## SnSi7 (#38)
PET-OMAD-S (machine-learned potential) results
volume of the unit cell: 345.4 Å³
number of formula units Z: 2
volume per atom: 21.59 Å³

## KCd2InSe2S2 (#42)
DFT (LDA) results
volume of the unit cell: 860.6 Å³
number of formula units Z: 4
volume per atom: 26.89 Å³

## Ta2Ir6B (#225)
DFT-r2SCAN results
volume of the unit cell: 508.0 Å³
number of atoms in the cell: 36

## Zr3VTi4Si8 (Pmm2)
MACE-MPA-0 (machine-learned potential) results
volume of the unit cell: 252.0 Å³
number of formula units Z: 1

## Ba3Hf2TiP6 (#12)
DFT-r2SCAN results
volume of the unit cell: 576.4 Å³
number of formula units Z: 2
volume per atom: 24.02 Å³

## Ta3Mo (#225)
DFT-r2SCAN results
volume of the unit cell (16 atoms): 276.5 Å³

## RhCo (#65)
DFT (LDA) results
volume of the unit cell: 48.62 Å³
number of formula units Z: 2

## LiLuC2O6 (#148)
rMS-RPBEl results
volume of the unit cell (hexagonal axes, Z = 3): 335.0 Å³

## RbCuC2 (P4/mmm)
AM05 results
volume of the unit cell: 100.4 Å³
number of formula units Z: 1

## FeTiO3F (#4)
r²SCAN+U results
volume of the unit cell: 129.4 Å³
number of atoms in the cell: 12
volume per atom: 10.78 Å³

## TaSe2 (R-3m)
rev-vdW-DF2 results
volume of the unit cell (hexagonal axes, Z = 6): 396.7 Å³

## Ta3Tl2S6 (#155)
DFT-HSE06 results
volume of the unit cell (hexagonal axes, Z = 3): 714.3 Å³
volume per atom: 21.64 Å³